First-principles data

Sn$_{2}$Nb in Fddd was studied in r2SCAN+rVV10, where its conventional cell volume equals 1069 Å³, its number of atoms in the cell equals 48 and its volume per atom equals 22.27 Å³.